Compound  Space group  System  Method  Remark  Result
tetragonal NbWRu6Si4  I4/mmm  +0.5% uniaxial strain along [001]  DFT-PBEsol  -  DOS near EF (about ±0.4 eV) 0.514 states/eV per atom; E(ε) − E(0) 0.398 meV atom⁻¹; uniaxial normal stress (compression negative) 1.532 GPa
orthorhombic SrLa5In6  Immm  -  BLYP  -  DOS near EF (about ±0.4 eV) 0.810 states/eV per atom
tetragonal Cr5Rh  P4/mmm  Co_Cr defect (13-fold site), 1 in 20  r2SCAN+rVV10  doubtful  DOS near EF (about ±0.4 eV) 0.610 states/eV per atom; spin polarization around the Fermi energy 64.89 %; total magnetization of the cell 11.82 μB; largest atomic spin magnetic moment 2.783 μB
tetragonal ScPtPdZn  I-4m2  -  LDA (VWN)  -  DOS near EF (about ±0.4 eV) 0.407 states/eV per atom
cubic Mn2CoGe  F-43m  Al_Ge defect, 1 in 8  DFT-PBEsol  doubtful  DOS near EF (about ±0.4 eV) 0.782 states/eV per atom; spin polarization around the Fermi energy 60.58 %
tetragonal Mg4Rh5Zn  P4/mmm  V_Zn^{0} defect, 40-atom cell  r2SCAN+SOC  -  DOS near EF (about ±0.4 eV) 0.803 states/eV per atom
monoclinic Hf2ZrTi3N6  C2/m  -  TM  -  DOS near EF (about ±0.4 eV) 0.390 states/eV per atom
YRhAu2  I-4m2  neutral Y-on-Au antisite (site 2 of 2), 32-atom cell  TASK  -  DOS near EF (about ±0.4 eV) 0.347 states/eV per atom